First-principles data

With r2SCAN meta-GGA, we obtain for Au2ZrSn intermetallic (space group #225) a cell volume of 319.7 Å³, a number of formula units Z of 4 and a volume per atom of 19.98 Å³.
With DFT (PBEsol), we obtain for hafnium nickel germanide (HfNiGe) (space group #216) a cell volume (12 atoms) of 193.4 Å³.
Calculations on rubidium platinum carbide (Rb2PtC2) (space group #164) with SevenNet-l3i5+D3(BJ) (machine-learned potential) yield a cell volume of 130.5 Å³ and a number of formula units Z of 1.
With DFT (PBEsol), we obtain for Zr4CoHg intermetallic (space group #97) a cell volume (12 atoms) of 235.4 Å³ and a volume per atom of 19.61 Å³.
Calculations on TaIr3Al2 intermetallic (space group #123) with r2SCAN meta-GGA yield a cell volume of 85.17 Å³ and a number of atoms in the cell of 6.
With r2SCAN+U, we obtain for Cs2MnV2O6Cl2 (space group #35) a cell volume (26 atoms) of 549.6 Å³ and a volume per atom of 21.14 Å³.
With DFT-LDA, we obtain for iridium platinum palladium silicide (IrPt2PdSi4) (space group #6) a cell volume of 115.2 Å³ and a number of atoms in the cell of 8.
With DFT-LDA, we obtain for ruthenium nickel silicide (RuNi2Si4) (space group #166) a cell volume (hexagonal axes) of 272.0 Å³ and a number of formula units Z of 3.